DFT results

At the r2SCAN level, NiCu6Ga (I4/mmm, No. 139) shows a C11 of 198 GPa, a C12 of 162 GPa, a C13 of 141 GPa, a C33 of 205 GPa, a C44 of 78.3 GPa and a C66 of 107 GPa.
According to r2SCAN+rVV10, Sr3Al2As4 (Pnnm, No. 58) has a C11 of 49.5 GPa, a C12 of 36.0 GPa, a C13 of 30.1 GPa, a C22 of 103 GPa, a C23 of 33.8 GPa and a C33 of 109 GPa.
According to r2SCAN, Sc2NbSi2 (P4/mbm, No. 127) has a C11 of 264 GPa, a C12 of 58.1 GPa, a C13 of 68.4 GPa, a C33 of 155 GPa, a C44 of 98.0 GPa and a C66 of 87.9 GPa.
According to r2SCAN, La4RuIn (F-43m) has a C11 of 74.6 GPa, a C12 of 39.7 GPa and a C44 of 18.9 GPa.
According to r2SCAN, Sm2As4O9 (P-1, No. 2) has a C24 of -8.0 GPa, a C25 of 1.4 GPa, a C26 of -0.6 GPa, a C34 of -8.2 GPa, a C35 of 11.7 GPa and a C36 of -1.7 GPa.
According to r2SCAN, ScZrB4 (P6/mmm) has a C11 of 552 GPa, a C12 of 43.9 GPa, a C13 of 90.7 GPa, a C33 of 411 GPa and a C44 of 220 GPa.
At the r2SCAN level, Ba13Nb14O42 (P-1) shows a C45 of 2.1 GPa, a C46 of 5.4 GPa and a C56 of 8.0 GPa.
According to r2SCAN, Ba3Ti4Ta4O21 (C2/c) has a C11 of 290 GPa, a C12 of 90.1 GPa, a C13 of 91.8 GPa, a C22 of 289 GPa, a C23 of 96.8 GPa and a C33 of 237 GPa.
According to r2SCAN, Nb2Cr3Al (R-3m) has a C11 of 346 GPa, a C12 of 196 GPa, a C13 of 116 GPa, a C33 of 384 GPa, a C44 of 96.9 GPa and a C14 of 4.4 GPa.
At the r2SCAN level, Tl2Cu3(SeO3)6 (P-1, No. 2) shows a C11 of 65.7 GPa, a C12 of 27.1 GPa, a C13 of 28.7 GPa, a C22 of 46.5 GPa, a C23 of 13.0 GPa and a C33 of 48.0 GPa.
At the r2SCAN+U level, SrNiF5 (P2_1/c, No. 14) shows a C11 of 77.8 GPa, a C12 of 37.6 GPa, a C13 of 41.0 GPa, a C22 of 55.0 GPa, a C23 of 18.4 GPa and a C33 of 108 GPa.
According to r2SCAN, Y2CoGa (P2_1/m, No. 11) has a C11 of 106 GPa, a C12 of 46.2 GPa, a C13 of 42.8 GPa, a C22 of 82.1 GPa, a C23 of 62.2 GPa and a C33 of 86.4 GPa.
At the r2SCAN level, ordered Sc3GeTe1.5Se0.5 (C2/m, No. 12) shows a C46 of -6.7 GPa.
At the r2SCAN level, LaMg6Ga2 (P4/mmm) shows a C11 of 87.3 GPa, a C12 of 29.4 GPa, a C13 of 33.8 GPa, a C33 of 73.2 GPa, a C44 of 41.3 GPa and a C66 of 46.7 GPa.
According to r2SCAN, CuSbSe (Pnma) has a C44 of 30.7 GPa, a C55 of 35.2 GPa and a C66 of 13.6 GPa.
At the r2SCAN level, Ba8Sr6Ir (R-3, No. 148) shows a C15 of 3.0 GPa.